{"compound": "tetragonal Ag3YCa2", "space_group": "P4/mmm", "method": "DFT (r2SCAN)", "resistivity temperature coefficient α at 300 K [% per K]": 0.35, "77 K resistivity [micro-ohm cm]": 3.7, "resistivity of a 8 nm nanowire along the most favorable of the three axes at 300 K [micro-ohm cm]": 23, "current-weighted MFP at 300 K [nm]": 7.2, "transport relaxation time τ_tr (Drude model, 300 K) [fs]": 11, "electronic thermal conductivity LσT at 300 K (Wiedemann–Franz) [W/(m K)]": 41}
{"compound": "Heusler SnNi2Sc", "space_group": "Fm-3m", "method": "DFT (r2SCAN)", "resistivity temperature coefficient α at 300 K [% per K]": 0.35, "77 K resistivity [micro-ohm cm]": 8.3, "resistivity of a 8 nm nanowire along the most favorable of the three axes at 300 K [micro-ohm cm]": 54, "current-weighted MFP at 300 K [nm]": 3.7, "transport relaxation time τ_tr (Drude model, 300 K) [fs]": 7.4, "electronic thermal conductivity LσT at 300 K (Wiedemann–Franz) [W/(m K)]": 17}
{"compound": "hexagonal CsC8", "space_group": "P6/mmm", "method": "DFT (r2SCAN)", "resistivity temperature coefficient α at 300 K [% per K]": 0.52, "77 K resistivity [micro-ohm cm]": 2.0, "resistivity of a 8 nm nanowire along the most favorable of the three axes at 300 K [micro-ohm cm]": 16, "current-weighted MFP at 300 K [nm]": 19, "transport relaxation time τ_tr (Drude model, 300 K) [fs]": 26, "electronic thermal conductivity LσT at 300 K (Wiedemann–Franz) [W/(m K)]": 58}
{"compound": "tetragonal RhTa8", "space_group": "I4/mmm", "method": "PBEsol + spin-orbit coupling", "resistivity temperature coefficient α at 300 K [% per K]": 0.35, "77 K resistivity [micro-ohm cm]": 3.7, "resistivity of a 8 nm nanowire along the most favorable of the three axes at 300 K [micro-ohm cm]": 18, "current-weighted MFP at 300 K [nm]": 5.1, "transport relaxation time τ_tr (Drude model, 300 K) [fs]": 8.9, "electronic thermal conductivity LσT at 300 K (Wiedemann–Franz) [W/(m K)]": 34}
{"compound": "HoB12", "space_group": "Fm-3m", "method": "DFT (r2SCAN)", "resistivity temperature coefficient α at 300 K [% per K]": 0.48, "77 K resistivity [micro-ohm cm]": 0.81, "resistivity of a 8 nm nanowire along the most favorable of the three axes at 300 K [micro-ohm cm]": 22, "current-weighted MFP at 300 K [nm]": 21, "transport relaxation time τ_tr (Drude model, 300 K) [fs]": 18, "electronic thermal conductivity LσT at 300 K (Wiedemann–Franz) [W/(m K)]": 79}
{"compound": "tetragonal Hf2Si", "space_group": "I4/mcm", "method": "PBEsol + spin-orbit coupling", "resistivity temperature coefficient α at 300 K [% per K]": 0.37, "77 K resistivity [micro-ohm cm]": 3.8, "resistivity of a 8 nm nanowire along the most favorable of the three axes at 300 K [micro-ohm cm]": 22, "current-weighted MFP at 300 K [nm]": 9.1, "transport relaxation time τ_tr (Drude model, 300 K) [fs]": 17, "electronic thermal conductivity LσT at 300 K (Wiedemann–Franz) [W/(m K)]": 31}
{"compound": "tetragonal Zn2Rh4ZrMg", "space_group": "P4/mmm", "method": "DFT (r2SCAN)", "resistivity temperature coefficient α at 300 K [% per K]": 0.36, "77 K resistivity [micro-ohm cm]": 1.5, "resistivity of a 8 nm nanowire along the most favorable of the three axes at 300 K [micro-ohm cm]": 16, "current-weighted MFP at 300 K [nm]": 15, "transport relaxation time τ_tr (Drude model, 300 K) [fs]": 23, "electronic thermal conductivity LσT at 300 K (Wiedemann–Franz) [W/(m K)]": 80}
{"compound": "1T-NiTe2", "space_group": "P-3m1", "method": "DFT (r2SCAN)", "resistivity temperature coefficient α at 300 K [% per K]": 0.35, "77 K resistivity [micro-ohm cm]": 5.2, "resistivity of a 8 nm nanowire along the most favorable of the three axes at 300 K [micro-ohm cm]": 42, "current-weighted MFP at 300 K [nm]": 6.4, "transport relaxation time τ_tr (Drude model, 300 K) [fs]": 8.7, "electronic thermal conductivity LσT at 300 K (Wiedemann–Franz) [W/(m K)]": 28}
{"compound": "cubic BiBa3O", "space_group": "Pm-3m", "method": "PBEsol + spin-orbit coupling", "resistivity temperature coefficient α at 300 K [% per K]": 0.35, "77 K resistivity [micro-ohm cm]": 8.4, "resistivity of a 8 nm nanowire along the most favorable of the three axes at 300 K [micro-ohm cm]": 61, "current-weighted MFP at 300 K [nm]": 5.8, "transport relaxation time τ_tr (Drude model, 300 K) [fs]": 11, "electronic thermal conductivity LσT at 300 K (Wiedemann–Franz) [W/(m K)]": 18}